Simulation summary

According to rigid-ion Morse (force field), Mg3ZnO4 (Pm-3m) has a MgO–ZnO mixing energy (Fm$\bar{3}$m endmembers as reference) of 2.529 meV atom⁻¹.